Within PET-OMat-S+D3(BJ) (machine-learned potential), ordered Mg0.2Cd0.8Se (Cm, No. 8) is found to have a conventional cell volume of 561.7 Å³ and a number of atoms in the cell of 20.
Within r²SCAN+rVV10, H2 N2 Th1 (P21, No. 4) is found to have a unit cell volume of 110.6 Å³, a number of formula units Z of 2 and a volume per atom of 11.06 Å³.
Bi1 In2 Te1 (Cmcm, No. 63) was studied in PET-OMat-S (machine-learned potential), where its cell volume V equals 549.8 Å³, its number of atoms in the cell equals 16 and its volume per atom equals 34.37 Å³.
Mg3Rh3Bi (R-3m) was studied in r²SCAN, where its volume of the conventional unit cell (hexagonal axes, 21 atoms) equals 371.1 Å³.
Within r²SCAN+rVV10, Cl6 Cs1 Li1 V2 (P-6m2, No. 187) is found to have a volume of the conventional unit cell of 275.1 Å³ and a number of formula units Z of 1.
YLaSi2 (Amm2) was studied in r²SCAN, where its unit cell volume (Z = 2) equals 191.5 Å³ and its volume per atom equals 23.94 Å³.
C1 Nb3 (Pmmn, No. 59) was studied in r²SCAN, where its cell volume (8 atoms) equals 122.3 Å³.
Within r²SCAN, Y5RuSn2 (Pnma) is found to have a volume of the unit cell of 867.2 Å³ and a number of atoms in the cell of 32.
Ga3Al2PSb4 (R3m) was studied in r²SCAN, where its volume of the conventional unit cell (hexagonal axes) equals 821.0 Å³ and its number of formula units Z equals 3.
Cu2 Na1 O2 (Pnma, No. 62) was studied in r²SCAN, where its unit-cell volume (Z = 4) equals 236.6 Å³.
Within r²SCAN, rutile magnesium difluoride (P42/mnm, No. 136) is found to have a volume of the conventional unit cell (6 atoms) of 64.36 Å³.
C18H34B2FeN2 (P-1, No. 2) was studied in r²SCAN+rVV10, where its cell volume V (57 atoms) equals 459.4 Å³.
Within r²SCAN, Mg1 Pb1 S2 (P3m1, No. 156) is found to have a unit-cell volume of 112.6 Å³ and a number of formula units Z of 1.
Within GGA-PBEsol, Cs1 Na1 O4 Se1 (I-4, No. 82) is found to have a cell volume V (14 atoms) of 325.2 Å³.
Cu7 Ge1 (Fm-3m, No. 225) was studied in r²SCAN, where its unit-cell volume equals 379.8 Å³ and its number of atoms in the cell equals 32.
Within PET-OMAD-S (machine-learned potential), LaTaO4 (lanthanum orthotantalate) (Pbca, No. 61) (remark: doubtful) is found to have a unit cell volume (Z = 8) of 674.4 Å³.